Computed values

Ni<sub>14</sub>PtAl [Amm2] by r2SCAN meta-GGA => theoretical fundamental gap including spin–orbit effects 0.00 eV
HfNb<sub>3</sub>Sn<sub>2</sub>C<sub>2</sub> [P3m1] by r2SCAN meta-GGA => theoretical fundamental gap including spin–orbit effects 0.00 eV
Ca4Zn3Sn [R-3m] by r2SCAN meta-GGA => theoretical fundamental gap including spin–orbit effects 0.00 eV
MoNi4Pt4 [I4/mmm] by r2SCAN meta-GGA => theoretical fundamental gap including spin–orbit effects 0.00 eV
EuNi2Sb2 [I4/mmm] by r2SCAN meta-GGA => theoretical fundamental gap including spin–orbit effects 0.00 eV
Hf<sub>2</sub>Ni<sub>2</sub>Cu [Immm] by r2SCAN meta-GGA => theoretical fundamental gap including spin–orbit effects 0.00 eV
V<sub>2</sub>WRh<sub>9</sub> [R-3m] by r2SCAN meta-GGA => theoretical fundamental gap including spin–orbit effects 0.00 eV
Ag<sub>2</sub>Pt<sub>2</sub>O<sub>7</sub> [Fd-3m] by r2SCAN meta-GGA => theoretical fundamental gap including spin–orbit effects 0.00 eV
La₄SiSbS₂ [P2/m] by r2SCAN+rVV10 => theoretical fundamental gap including spin–orbit effects 0.00 eV
TiTa2Nb [Fm-3m] by r2SCAN meta-GGA => theoretical fundamental gap including spin–orbit effects 0.00 eV
La<sub>3</sub>Ga<sub>2</sub>Sn<sub>2</sub> [Immm] by r2SCAN meta-GGA => theoretical fundamental gap including spin–orbit effects 0.00 eV
Bi<sub>8</sub>Cd<sub>16</sub>Sb<sub>7</sub>PO<sub>48</sub> [R3] by r2SCANh => theoretical fundamental gap including spin–orbit effects 3.01 eV, density ρ 7.88 g/cc, formation energy with respect to competing phases 76 meV/atom